Calculated properties

According to r²SCAN, the (01-1) surface of GaV2O5 (P-1) (ending in Ga over half a plane of O, O and V) has a sphere-integrated magnetic moment of the topmost vanadium atoms of 1.19 μB.
At the r²SCAN level, Sr2DyRuO6 (010) (P21/c, monoclinic) (O termination above O and Sr) (remark: 4f moments left out) shows a sphere-integrated magnetic moment of the topmost ruthenium atoms of 1.37 μB.
According to r²SCAN+U, BaV3O8 (10-1) (P21/m, monoclinic) (O termination above V, O, 2 O and VO2) has a sphere-integrated magnetic moment of the topmost vanadium atoms of 0.55 μB.
According to r²SCAN, MnTa4S8 (0001) (P63/mmc, hexagonal) (a half layer of Mn termination above 4 S) has a sphere-integrated magnetic moment of the topmost manganese atoms of 3.99 μB.
At the r²SCAN level, Ba2AgMoO6 (110) (C2/m, monoclinic) (a half layer of Ag termination above BaO2) shows a sphere-integrated magnetic moment of the topmost silver atoms of 0.00 μB.
At the r²SCAN level, the (100) surface of Eu2In (Pnma) (ending in Eu over Eu) shows a sphere-integrated magnetic moment of the topmost europium atoms of 7.09 μB.
At the r²SCAN level, the (100) surface of GeV4S8 (F-43m) (ending in 2 S over 2 S and 2 V) shows a sphere-integrated magnetic moment of the topmost vanadium atoms of 1.31 μB.
At the r²SCAN+U level, ordered Zr0.5Ti0.5F3 (01-12) (R-3m, rhombohedral) (F termination above ZrTiF4) shows a sphere-integrated magnetic moment of the topmost titanium atoms of 1.38 μB.
According to r²SCAN, the (100) surface of Co21Ga2B6 (Fm-3m) (ending in half a plane of Ga over B) has a sphere-integrated magnetic moment of the topmost cobalt atoms of 1.93 μB.
According to r²SCAN+U, the (001) surface of FeHP2O7 (P21/c) (ending in H over Fe) has a sphere-integrated magnetic moment of the topmost iron atoms of 3.83 μB.
According to r²SCAN, rhombohedral Mn5Al8 (11-20) (2 Al termination above Mn2Al2) has a sphere-integrated magnetic moment of the topmost manganese atoms of 3.80 μB.
According to r²SCAN, the (101) surface of FeCoSn2 (P2/m) (ending in half a plane of Sn over half a plane of Fe, half a plane of Sn and 2 Sn) has a sphere-integrated magnetic moment of the topmost iron atoms of 2.80 μB and a sphere-integrated magnetic moment of the topmost cobalt atoms of 1.38 μB.
According to r²SCAN+rVV10, the (20-1) surface of CuC4N2H4Cl2 (C2/m) (ending in 2 H over 2 C) has a sphere-integrated magnetic moment of the topmost copper atoms of 0.60 μB.
At the r²SCAN level, the (110) surface of CuIrO4 (Cmmm) (ending in half a plane of Cu over O) shows a sphere-integrated magnetic moment of the topmost copper atoms of 0.15 μB and a sphere-integrated magnetic moment of the topmost iridium atoms of 0.14 μB.
According to r²SCAN+U, Y2TiVO6 (010) (P21/c, monoclinic) (O termination above O and Y) has a sphere-integrated magnetic moment of the topmost vanadium atoms of 2.03 μB.
At the r²SCAN+U level, the (0001) surface of PbNiF6 (R-3) (ending in half a plane of Ni over 3 F) shows a sphere-integrated magnetic moment of the topmost nickel atoms of 1.74 μB.
At the r²SCAN level, the (011) surface of Cu2ZrF8 (I222) (ending in F over CuF) shows a sphere-integrated magnetic moment of the topmost copper atoms of 0.74 μB.
At the r²SCAN level, AlTi2O5 (100) (Cmcm, orthorhombic) (AlTi2O5 termination above AlTi2O5) shows a sphere-integrated magnetic moment of the topmost titanium atoms of 0.33 μB.
At the r²SCAN+U level, the (101) surface of CsBa2Cr2F11 (I4/mmm) (ending in half a plane of Cs over 2 F) shows a sphere-integrated magnetic moment of the topmost chromium atoms of 2.37 μB.
At the r²SCAN+U level, FeP3O11 (11-1) (C2/c, monoclinic) (O termination above a half layer of O, O, P, a half layer of O, O, O and P) shows a sphere-integrated magnetic moment of the topmost iron atoms of 4.00 μB.
According to r²SCAN, the (001) surface of MgNi2O3(O2) (Cmcm, orthorhombic) (O termination above Ni) has a sphere-integrated magnetic moment of the topmost nickel atoms of 1.68 μB and a sphere-integrated magnetic moment of the topmost oxygen atoms of 0.34 μB.
According to r²SCAN, GdNiP (0001) (P63/mmc, hexagonal) (a half layer of Gd termination above NiP, pattern: 1 of 2 that end so) has a sphere-integrated magnetic moment of the topmost gadolinium atoms of 7.11 μB.
According to r²SCAN, CeRu2P2 (001) (I4/mmm, tetragonal) (a half layer of Ce termination above P) has a sphere-integrated magnetic moment of the topmost cerium atoms of 0.98 μB.
At the r²SCAN level, the (001) surface of KCr4O8 (I4/m) (ending in KCr4O8 over KCr4O8) shows a sphere-integrated magnetic moment of the topmost chromium atoms of 0.86 μB.